DFT results

RbHg4As3 (P4/mmm) by MACE-MPA-0 (machine-learned potential) (remark: doubtful: it relaxed to a cell whose proportions differ from the given one's by over 8%) -> volume of the conventional unit cell (8 atoms) 221.1 Å³
CuAu₂AsTe₄ (I4̄2m) by MACE-MPA-0 (machine-learned potential) -> volume of the conventional unit cell (16 atoms) 485.4 Å³